Compound; Symmetry; Method; Arithmetic mean of the Voigt and Reuss shear moduli [GPa]; Young's modulus (Voigt–Reuss–Hill average) [GPa]; Second-order elastic constant C11 [GPa]; Second-order elastic constant C12 [GPa]; Second-order elastic constant C13 [GPa]; Second-order elastic constant C33 [GPa]
AgAlSiSe4; I-4; PET-MAD-S 1.6+D3(BJ) (machine-learned potential); 21.12; 53.95; 57.48; 24.49; 35.25; 61.46
FeTlAl; I4mm; PET-OMat-S (machine-learned potential); 22.14; 59.67; 93.04; 62.41; 48.78; 84.80
BaPdGa6; P4/mmm; PET-OMAD-S (machine-learned potential); 29.80; 77.37; 109.5; 36.57; 43.16; 110.3
TaNb2B6; R-3m; PET-OMAD-S (machine-learned potential); 186.6; 451.1; 527.1; 105.3; 178.2; 360.5